Computed values

DFT-r2SCAN predicts that Al6Zn2Sr in P4/mmm, #123 has a field gradient Vzz (Sr) of 1.46 ×10²¹ V/m², a field gradient's asymmetry (Sr) of 0.00, a quadrupole coupling size (Sr) of 10.8 MHz, a highest NQR line (Sr) of 1.80 MHz, a field gradient Vzz (Zn) of -2.69 ×10²¹ V/m² and a field gradient's asymmetry (Zn) of 0.00.

r2SCAN+U gives VZrCrO6 in P4_2nm, #102 a field gradient Vzz (Cr) of 2.54 ×10²¹ V/m², a field gradient's asymmetry (Cr) of 0.43, a quadrupole coupling size (Cr) of 9.22 MHz, a highest NQR line (Cr) of 4.75 MHz, a field gradient Vzz (Zr) of 5.85 ×10²¹ V/m² and a field gradient's asymmetry (Zr) of 0.21.

r2SCAN+U predicts that PuPb2TlCl8 in P2/m, #10 has a field gradient Vzz (Tl) of 5.36 ×10²¹ V/m², a field gradient's asymmetry (Tl) of 0.21, a field gradient Vzz (Pb) of -10.3 ×10²¹ V/m² and a field gradient's asymmetry (Pb) of 0.67.

DFT-r2SCAN gives Pt2NiFe in I4/mmm, #139 a field gradient Vzz (Fe) of -2.16 ×10²¹ V/m², a field gradient's asymmetry (Fe) of 0.00, a field gradient Vzz (Ni) of 2.62 ×10²¹ V/m², a field gradient's asymmetry (Ni) of 0.00, a quadrupole coupling size (Ni) of 10.3 MHz and a highest NQR line (Ni) of 5.13 MHz.

DFT-r2SCAN gives MgAu4 in Imma a field gradient Vzz (Mg) of 0.87 ×10²¹ V/m², a field gradient's asymmetry (Mg) of 0.04, a quadrupole coupling size (Mg) of 4.20 MHz and a highest NQR line (Mg) of 1.26 MHz.

DFT-r2SCAN predicts that Ir5V2Ti in Pbam, #55 has a field gradient Vzz (Ti) of -2.11 ×10²¹ V/m², a field gradient's asymmetry (Ti) of 0.47, a quadrupole coupling size (Ti) of 12.6 MHz, a highest NQR line (Ti) of 2.63 MHz, a field gradient Vzz (V) of -0.54 ×10²¹ V/m² and a field gradient's asymmetry (V) of 0.77.

r2SCAN+U+rVV10 gives Mn3CdI8 in R-3m, #166 a field gradient Vzz (Cd) of 0.096 ×10²¹ V/m², a field gradient Vzz (Mn) of -0.20 ×10²¹ V/m², a field gradient's asymmetry (Mn) of 0.09, a quadrupole coupling size (Mn) of 1.62 MHz and a highest NQR line (Mn) of 0.484 MHz.

DFT-r2SCAN gives La2Zn4Ga3Al in P-4m2 a field gradient Vzz (La) of 6.17 ×10²¹ V/m², a field gradient's asymmetry (La) of 0.26, a quadrupole coupling size (La) of 30.7 MHz, a highest NQR line (La) of 6.54 MHz, a field gradient Vzz (Al) of -2.70 ×10²¹ V/m² and a field gradient's asymmetry (Al) of 0.00.